DFT results

[VASP (PBEsol with hybrid band edges)] CdTe:Cu ([Cu] = 10^20.5 cm⁻³, growth temperature 900 °C, anion share 1): log10 hole carrier concentration (cm-3) = 17.95, acceptor level EA = 0.143 eV, log10 concentration at the solubility limit (at./cm³) = 19.57, solute supersaturation Δμ = 0.169 eV